PaAsSe (P4/nmm); mBEEF (remark: doubtful; other calculations of this phase find no net moment); net moment per formula unit: 1.18 μB
Be$_{2}$MgCl$_{6}$ (Ibam); HSE06 hybrid DFT; net moment per formula unit: 0.00 μB